compound; symmetry; method; result
TiMo3Fe8; P3m1; r2SCAN + SOC; magnetization due to electron spin 1.51 T
C3H3LiMnO6; P213; hybrid DFT (HSE06); "ε_inf 2.28; refractive index (RI) 1.51; double refraction 0.000; below-gap reflectance 0.041; high-frequency polarizability α_∞ 11.6 Å³ per formula unit"